Simulation summary

La2Au3ZnSi4 (P-4m2) by DFT (r2SCAN) -> mean interband ε2 from 800 to 2500 nm 35
Ti8FeAu3 (P4/mmm) by DFT (r2SCAN) -> mean interband ε2 from 800 to 2500 nm 37
Sr3Zn2Si3 (Cmcm) by DFT (r2SCAN) -> mean interband ε2 from 800 to 2500 nm 15
TbNi2B2C (I4/mmm) by DFT (r2SCAN) -> mean interband ε2 from 800 to 2500 nm 20